Simulation summary

Hf2TiN3 in Immm, no. 71
functional: DFT-PBEsol
unit-cell volume: 129.0 Å³
number of atoms in the cell: 12

HfNbO4 in I41md
functional: DFT (r2SCAN)
unit-cell volume: 295.4 Å³
number of atoms in the cell: 24
volume per atom: 12.31 Å³

CsLiSeO4 in F-43m
functional: LAK
unit-cell volume (Z = 4): 537.6 Å³

La2WN4 in Fddd, no. 70
functional: DFT-PBEsol
unit-cell volume (Z = 8): 930.2 Å³

C8H10F3N3O4 in P1, no. 1
functional: r2SCAN+rVV10
unit-cell volume (56 atoms): 507.4 Å³

Ba2CuO3 in Cmcm, no. 63
functional: r2SCAN+U
unit-cell volume: 818.4 Å³
number of atoms in the cell: 48
volume per atom: 17.05 Å³

Cs3Mo2O6F3 in P63/mmc, no. 194
functional: DFT (r2SCAN)
unit-cell volume: 544.6 Å³
number of formula units Z: 2

Y6AlN7 in C2/m, no. 12
functional: SevenNet-0 (machine-learned potential)
unit-cell volume: 392.7 Å³
number of formula units Z: 2